Simulation summary

CoTi<sub>3</sub>Se<sub>6</sub> (R-3) by r2SCAN => total spin moment per formula unit 0.00 μB